Simulation summary

r²SCAN run on Pd3NiZrHf2As4 in Pm finished: partial DOS of Hf 5d states at EF per eV and Hf atom = 0.12, partial DOS of Zr 4d states at EF per eV and Zr atom = 0.13, partial DOS of Ni 3d states at EF per eV and Ni atom = 0.14, partial DOS of Pd 4d states at EF per eV and Pd atom = 0.053, partial DOS of As 4s states at EF per eV and As atom = 0.003, partial DOS of As 4p states at EF per eV and As atom = 0.058
r²SCAN run on GdScO3 in Pnma finished: Vzz(Gd) = -17.5 ×10²¹ V/m², EFG asymmetry (Gd) = 0.62, abs(CQ) for Gd = 538 MHz, highest nuclear quadrupole resonance frequency of gadolinium = 286 MHz, Vzz(Sc) = -1.17 ×10²¹ V/m², EFG asymmetry (Sc) = 0.95
r²SCAN run on SnCu5P in P4/mmm finished: shear modulus of elasticity = 45.2 GPa, Young's modulus (Y) = 121 GPa, Poisson's ratio = 0.34, D_calc = 8.02 g/cm3, B = 127 GPa, AU = 0.19
r2SCAN+rVV10 run on Pd(100)/NaI(100) interface (remark: this method failed a lab check: work of separation) finished: interface separation energy = 0.936 J/m²